DFT results

When IrCrBr₆ [No. 5] is calculated with r²SCAN+U+rVV10, the in-plane hole effective mass is 2.7 m₀, the hole density-of-states effective mass is 1.9 m₀, the effective density of states in the valence band at 300 K is 6.4e+19 cm^-3, the splitting between the top valence band and the next same-spin band is 0.25 eV and the absolute energy difference between the majority- and minority-spin VBMs is 0.03 eV.